First-principles data

According to r2SCAN+SOC, LiAgAl₂Se₃Te (space group P1, No. 1) (remark: doubtful: it includes the strain energy of another functional's geometry) has a heat of formation of -0.90 eV/atom.

According to DFT (PBEsol), YGaGe₂ (space group P4/mmm, No. 123) has a heat of formation of -0.53 eV/atom.

At the r2SCAN meta-GGA level, Sc₂TeS₂ (space group Fddd, No. 70) shows a heat of formation of -1.91 eV/atom.

According to PET-OMat-S+D3(BJ) (machine-learned potential), ZrGeS₃Se (space group Cmc2₁, No. 36) has a heat of formation of -0.96 eV/atom.

At the r2SCAN+rVV10 level, NbIr₂Al (space group Fm3̄m, No. 225) shows a heat of formation of -0.59 eV/atom.

According to DFT (PBEsol), MnCoCuGe2 (space group Pmma) has a heat of formation of -0.17 eV/atom.

According to DFT (PBEsol), BaTcN3 (space group Cmcm) has a heat of formation of -0.51 eV/atom.

According to rVV10, C₂₄H₁₀F₂₄N₁₀Co₂ (space group P1̄, No. 2) has a heat of formation of -0.77 eV/atom.

At the r2SCAN meta-GGA level, Sc₄Ni₂RuIn (space group R3̄m, No. 166) shows a heat of formation of -0.49 eV/atom.

According to r2SCAN+rVV10, RbScPuBr6 (space group P-31c) has a heat of formation of -1.92 eV/atom.

According to r2SCAN meta-GGA, LiTl2InF6 (space group Fm-3m) has a heat of formation of -2.56 eV/atom.

According to r2SCAN+rVV10, Tl₂Ca₃F₈ (space group C2/m, No. 12) has a heat of formation of -3.42 eV/atom.

According to r2SCAN meta-GGA, CaLaF₅ (space group C2/c, No. 15) has a heat of formation of -4.25 eV/atom.

At the r2SCAN+rVV10 level, Pd2SnS12 (space group P-1) shows a heat of formation of -0.20 eV/atom.

At the r2SCAN+rVV10 level, Y₃In₃USe₈ (space group R3̄m, No. 166) shows a heat of formation of -1.49 eV/atom.

At the r2SCAN+rVV10 level, Er₄OsBr₄ (space group C2/c, No. 15) shows a heat of formation of -1.49 eV/atom.